DFT results

Ba2Cu2Cd2S5 (C2/m), Li on Cd's site, in the growth that favours it most / r2SCAN with HSE06 band edges (remark: further charges may be stable) / formation energy for EF in the middle of the band gap -0.25 eV
Ba2CuTeO6 (I4/mmm, tetragonal) / PBEsol / formation energy per atom -1.85 eV per atom
Ni(111) on Sr-ended SrHfO3(010) (orthorhombic perovskite structure) / r2SCAN+rVV10 with HSE06 band edges / Ec − EF at the interface 2.61 eV
CaLa2Pd4Al3 (P-4m2, tetragonal) / r2SCAN / lanthanum 5d occupation number per atom 2.0 / occupied La 5d band center relative to the Fermi level -2.20 eV / lanthanum 4f occupation number per atom 0.1 / occupied La 4f band center relative to the Fermi level -1.93 eV / palladium 4d occupation number per atom 9.4 / occupied Pd 4d band center relative to the Fermi level -3.47 eV
CsVBr6 (F-43m, cubic) / PBEsol (remark: doubtful: the gap is so narrow that the bands may be inverted) / hole conductivity effective mass (directional harmonic mean) 1.209 m_0
Cs2HgIBr3 (P21/m, monoclinic) / r2SCAN+rVV10 shifted to the HSE06 gap / E_onset (direct absorption, α = 1/μm) 3.39 eV / calculated onset energy in excess of the band gap Eg 0.04 eV / E_onset (direct absorption, α = 10/μm) 3.81 eV / direct absorption coefficient at 589 nm 0.00 per μm / ideal solar cell efficiency η (thickness L = 0.5 μm, direct absorption) 1.8 %
FePtAl2 (Fm-3m) / r2SCAN / unscreened Drude ħω_p 2.80 eV / lowest plasmon frequency 21.40 eV / plasmonic figure of merit −ε′/ε″ at 633 nm 0.16 / solar absorptance of an opaque sample 42 % / visible light transmission (VLT) through a 10 nm film 24 % / average interband dielectric loss factor ε″ over the 800–2500 nm band 38
Mg2Rh2Al (001) surface (I4/mmm, tetragonal) / r2SCAN / surface energy 0.54 J/m^2
Hf2S3 (C2/m, monoclinic) / r2SCAN / formation energy per atom -1.76 eV per atom
bilayer with SnS2 on top of W0.5Mo0.5Se2 / r2SCAN+rVV10 / E_bind 14.8 meV/Å² / interfacial distance 3.45 Å / interface dipole 0.0244 eV
PdO2 (R-3m) / r2SCAN+rVV10 / energy above the hull (EAH) 68 meV atom⁻¹ / cohesive energy Ec 3.82 eV per atom / crystal density 5.90 g/cc [measured: PdO2 (rutile, P42/mnm): density 7.44 g/cm³ (powder, pycnometric)]
PbMoF5 (C2/c, monoclinic) / r2SCAN+U / TCW -25 K
GdCo2SiP (I4mm) / r2SCAN / formation energy per atom -0.89 eV per atom
HfFe4Al8 (I4/mmm, tetragonal) / r2SCAN / average phonon frequency of the Hf atoms 98 1/cm / average phonon frequency of the Fe atoms 231 1/cm / average phonon frequency of the Al atoms 291 1/cm
Ba3Sr6Ir (Cmcm) / r2SCAN / energy above the hull (EAH) 31 meV atom⁻¹ / cohesive energy Ec 2.49 eV per atom / crystal density 3.52 g/cc / heat of formation with spin-orbit effects included -0.077 eV per atom
Ca3YPu2N6 (C2/m, monoclinic) / r2SCAN / Pu local moment 3.40 Bohr magnetons
Co3(C2O4)(SeO3)2 (C2/m, monoclinic) / r2SCAN+U shifted to the HSE06 gap / long-wavelength refractive index 1.86 / optical permittivity ε_opt 3.45 / n at 589 nm 1.90 / optical birefringence (λ → ∞) 0.159 / double refraction for 589 nm light 0.173 / Abbe's number 30
SrNbO3 (Pnma), Nb 3d core level, reference: niobium, in space group 229 / r2SCAN / core-level binding energy referenced to the Fermi level 204.71 eV / core-level ΔEb 2.41 eV / core-level shift excluding final-state screening 2.92 eV / final-state contribution to the CLS -0.51 eV
La3Y2Sb3 (P63/mcm, hexagonal) / r2SCAN+rVV10 / formation energy per atom -1.13 eV per atom
amorphous Ta0.6Al0.4O1.8N0.2 on 4H-SiC / dielectric-dependent PBE0 (remark: a learned potential made the glass) / calculated electronic band gap of the insulating layer 5.456 eV
LaCu4 (I-4m2) / r2SCAN / bulk elastic modulus 94 GPa
Sr2BiS4 (Pbam, orthorhombic) / r2SCAN+rVV10 / formation energy per atom -1.50 eV per atom
Ti2Ga (P63/mmc, hexagonal) / OFR2 / total magnetic moment per atom 0.00 μ_B/atom
YOsPO (P4/nmm, tetragonal) / r2SCAN / wavelength of the dip in reflectivity 400 nm / dip reflectance 31 %
AgBF4 (Pnma), holes / r2SCAN + spin-orbit coupling (remark: The holes are so heavy that they may hop rather than move in bands, which the calculation assumes) / maximum power factor per unit relaxation time (PF/τ) at 300 K 6.5 ×10¹⁰ W/(m K² s) / maximum power factor per unit relaxation time (PF/τ) at 600 K 5.1 ×10¹⁰ W/(m K² s) / maximum power factor per unit relaxation time (PF/τ) at 900 K 3.9 ×10¹⁰ W/(m K² s)
MgLi2SnTe4 (I-4, tetragonal), at 3 GPa / r2SCAN / lowest optical-branch frequency at the BZ center (negative for an imaginary mode) 36.60 1/cm
La4Pb2O (I4/mmm, tetragonal) / HSE06 / calculated energy band gap 0.00 eV
YTa3N6 (P21/m, monoclinic) / r2SCAN / crystal density 10.75 g/cc / energy above the convex hull of competing phases 133 meV atom⁻¹ / cohesive energy Ec 6.98 eV per atom
AgZnBiO4 (I-4) / r2SCAN / average volume per atom 16.4 Å^3/atom
Ba2ZnIn (P4/mmm, tetragonal) / PBEsol / C13 18.67 GPa / C33 37.18 GPa / C44 22.35 GPa / orientationally averaged unscreened plasma frequency 3.570 eV / free-carrier plasma energy in the ab plane 3.188 eV / Drude plasma energy ħω_p along the c axis 4.232 eV
SrNiZnGa (R3m, rhombohedral) / r2SCAN / width of the hyperbolic region 0.00 eV / average interband dielectric loss factor ε″ over the 800–2500 nm band 23
Nd(HCO2)3 (R3m, rhombohedral) / r2SCAN / maximum thickness-shear-mode (TSM) coupling coefficient k² 4.2 % / maximum e31,f 0.38 C/m2 / maximum harvesting FOM (e31,f)²/(ε_0ε_r) 2.2 GPa